triclinic Zr3Gd4O12 (P-1) / DFT (r2SCAN) / calculated band-gap energy: 4.38 eV
Li2H4TeO6 (C2/c) / hybrid DFT (HSE06) / calculated band-gap energy: 5.09 eV
monoclinic Cu2As2Se5 (C2/m) / r²SCAN+rVV10 / calculated band-gap energy: 0.00 eV
cubic ZnUBa2O6 (Fm-3m), +4.5% biaxial strain in the (001) plane, other dimensions held / DFT-PBEsol / calculated band-gap energy: 1.75 eV
orthorhombic InZnLaCa (Imm2) / hybrid DFT (HSE06) / calculated band-gap energy: 0.00 eV
Co3Si (Pmmn), (100) surface, 5.9 Å film / hybrid DFT (HSE06) / calculated band-gap energy: 0.00 eV [observed: bulk Co3Si (phase not stated): band gap = 0 eV (metallic, no gap)]
orthorhombic Hg2NaCsF6 (Pmc21) / hybrid DFT (HSE06) / calculated band-gap energy: 3.07 eV
monoclinic C2H3N5O2 (P21/c) / r²SCAN+rVV10 / calculated band-gap energy: 3.62 eV
triclinic C14H18Br2At2N2 (P-1), +0.75% uniaxial strain along [100] / B1WC / calculated band-gap energy: 3.45 eV
Bi4As4Se8TeS3 (Pm) / r²SCAN0 / calculated band-gap energy: 1.19 eV
triclinic IrZnSr2O6 (P-1) / hybrid DFT (HSE06) / calculated band-gap energy: 1.74 eV
monoclinic ZrHfSe4 (Pc) / DFT (r2SCAN) / calculated band-gap energy: 1.00 eV